Calculated properties

| Crystal | Space group | System | Functional | Phonon frequency at 50% of cumulative κ_lat (grain size 100 nm) [cm^-1] | Phonon frequency at 90% of cumulative κ_lat (grain size 100 nm) [cm^-1] |
|---|---|---|---|---|---|
| Ca3GaAs3 | No. 62 | T/K = 300 | r²SCAN | 62 | 140 |
| BaNbO2N | No. 99 | T/K = 300 | r²SCAN | 136 | 360 |